First-principles data

With G0W0@r2SCAN, we obtain for FeV(BO3)2 (space group #148) (start: r²SCAN) an energy separation between spin-up and spin-down conduction band edges from one-shot GW on r2SCAN of 1.64 eV and a valence band edge spin splitting (G0W0 on r2SCAN) of 1.72 eV.